r²SCAN run on CrFeAlB2 (Amm2, no. 38) finished: interband ε2 (3 eV) = 13, interband ε2 (5 eV) = 13
r²SCAN run on Y4RhSe2S (P2/m, no. 10) finished: interband ε2 (3 eV) = 7.1, interband ε2 (5 eV) = 8.6
r2SCAN+rVV10 run on La3P2Se (P-3m1) finished: interband ε2 (0.5 eV) = 27, interband ε2 (0.75 eV) = 4.2, interband ε2 (1 eV) = 1.3, interband ε2 (1.25 eV) = 0.58, interband ε2 (1.5 eV) = 0.31, interband ε2 (2 eV) = 2.3
r²SCAN run on Fe7GaN2 (Fm-3m) finished: interband ε2 (0.5 eV) = 58, interband ε2 (0.75 eV) = 45, interband ε2 (1 eV) = 33, interband ε2 (1.25 eV) = 23, interband ε2 (1.5 eV) = 22, interband ε2 (2 eV) = 15
r²SCAN run on Zn (P6_3/mmc, no. 194) finished: interband ε2 (0.5 eV) = 41, interband ε2 (0.75 eV) = 11, interband ε2 (1 eV) = 3.4, interband ε2 (1.25 eV) = 2.3, interband ε2 (1.5 eV) = 26, interband ε2 (2 eV) = 59
r²SCAN run on ScHfCoCu (F-43m) finished: interband ε2 (0.5 eV) = 49, interband ε2 (0.75 eV) = 37, interband ε2 (1 eV) = 22, interband ε2 (1.25 eV) = 14, interband ε2 (1.5 eV) = 11, interband ε2 (2 eV) = 18
r²SCAN run on Ba2Au2Zn15 (R-3m, no. 166) finished: interband ε2 (0.5 eV) = 116, interband ε2 (0.75 eV) = 73, interband ε2 (1 eV) = 56, interband ε2 (1.25 eV) = 45, interband ε2 (1.5 eV) = 36, interband ε2 (2 eV) = 26
r2SCAN+rVV10 run on BaSrNiCu (R3m, no. 160) finished: interband ε2 (3 eV) = 6.0, interband ε2 (5 eV) = 2.9
r²SCAN run on MgZrZn (I4mm, no. 107) finished: interband ε2 (3 eV) = 19, interband ε2 (5 eV) = 8.8
r²SCAN run on LaY2ScS4 (P2/m, no. 10) finished: interband ε2 (3 eV) = 1.6, interband ε2 (5 eV) = 4.4
r²SCAN run on ScZr2Ir3 (P4/mmm) finished: interband ε2 (3 eV) = 13, interband ε2 (5 eV) = 13
r²SCAN run on Ca2Pd5Zn5 (Pmmm, no. 47) finished: interband ε2 (0.5 eV) = 77, interband ε2 (0.75 eV) = 50, interband ε2 (1 eV) = 39, interband ε2 (1.25 eV) = 23, interband ε2 (1.5 eV) = 19, interband ε2 (2 eV) = 12
r²SCAN run on La2PdGe3 (Pmm2, no. 25) finished: interband ε2 (3 eV) = 14, interband ε2 (5 eV) = 9.1
r²SCAN run on Hf2MnAl (P4/mmm, no. 123) finished: interband ε2 (0.5 eV) = 25, interband ε2 (0.75 eV) = 18, interband ε2 (1 eV) = 16, interband ε2 (1.25 eV) = 19, interband ε2 (1.5 eV) = 21, interband ε2 (2 eV) = 28
r²SCAN run on SrIr2GaSi (P4/nmm, no. 129) finished: interband ε2 (0.5 eV) = 34, interband ε2 (0.75 eV) = 48, interband ε2 (1 eV) = 36, interband ε2 (1.25 eV) = 23, interband ε2 (1.5 eV) = 21, interband ε2 (2 eV) = 21
r²SCAN run on Zr3Ti (Imm2, no. 44) finished: interband ε2 (3 eV) = 16, interband ε2 (5 eV) = 7.7
r²SCAN run on La3Au2In4 (C2/m) finished: interband ε2 (0.5 eV) = 32, interband ε2 (0.75 eV) = 21, interband ε2 (1 eV) = 36, interband ε2 (1.25 eV) = 34, interband ε2 (1.5 eV) = 30, interband ε2 (2 eV) = 23
r²SCAN run on LaNiAsO (P4/nmm, no. 129) finished: interband ε2 (3 eV) = 6.2, interband ε2 (5 eV) = 5.0
r²SCAN run on Zr5Bi2 (C2/c, no. 15) finished: interband ε2 (0.5 eV) = 70, interband ε2 (0.75 eV) = 46, interband ε2 (1 eV) = 36, interband ε2 (1.25 eV) = 29, interband ε2 (1.5 eV) = 26, interband ε2 (2 eV) = 22
r²SCAN run on La8Mg2Al (C2/m, no. 12) finished: interband ε2 (3 eV) = 8.6, interband ε2 (5 eV) = 3.7
r²SCAN run on Y2CoNiGe4 (Amm2, no. 38) finished: interband ε2 (3 eV) = 13, interband ε2 (5 eV) = 11
r²SCAN run on HfPtCu4 (F-43m) finished: interband ε2 (0.5 eV) = 96, interband ε2 (0.75 eV) = 65, interband ε2 (1 eV) = 41, interband ε2 (1.25 eV) = 14, interband ε2 (1.5 eV) = 5.3, interband ε2 (2 eV) = 12
r²SCAN run on TaBe3 (R-3m, no. 166) finished: interband ε2 (3 eV) = 17, interband ε2 (5 eV) = 9.2
r²SCAN run on In6Sn (R-3, no. 148) finished: interband ε2 (3 eV) = 5.7, interband ε2 (5 eV) = 1.1
r²SCAN run on YPdAl4 (Cmcm) finished: interband ε2 (3 eV) = 17, interband ε2 (5 eV) = 7.0
r²SCAN run on SrAg4Al9 (I4/mcm, no. 140) finished: interband ε2 (0.5 eV) = 135, interband ε2 (0.75 eV) = 85, interband ε2 (1 eV) = 58, interband ε2 (1.25 eV) = 44, interband ε2 (1.5 eV) = 34, interband ε2 (2 eV) = 25
r²SCAN run on TaRhIrPd (Pmmm, no. 47) finished: interband ε2 (3 eV) = 33, interband ε2 (5 eV) = 9.8
r²SCAN run on Pb (Im-3m, no. 229) finished: interband ε2 (3 eV) = 15, interband ε2 (5 eV) = 1.5
r²SCAN run on Ag4ZnIn (C2/m, no. 12) finished: interband ε2 (0.5 eV) = 76, interband ε2 (0.75 eV) = 37, interband ε2 (1 eV) = 26, interband ε2 (1.25 eV) = 19, interband ε2 (1.5 eV) = 14, interband ε2 (2 eV) = 9.5
r²SCAN run on Co2Ga (I4/mmm, no. 139) finished: interband ε2 (3 eV) = 9.4, interband ε2 (5 eV) = 6.8
r²SCAN run on Y2NiZn3 (Pmm2, no. 25) finished: interband ε2 (0.5 eV) = 108, interband ε2 (0.75 eV) = 58, interband ε2 (1 eV) = 37, interband ε2 (1.25 eV) = 24, interband ε2 (1.5 eV) = 15, interband ε2 (2 eV) = 10
r²SCAN run on CrMnNiGa (F-43m, no. 216) finished: interband ε2 (0.5 eV) = 29, interband ε2 (0.75 eV) = 16, interband ε2 (1 eV) = 13, interband ε2 (1.25 eV) = 16, interband ε2 (1.5 eV) = 25, interband ε2 (2 eV) = 16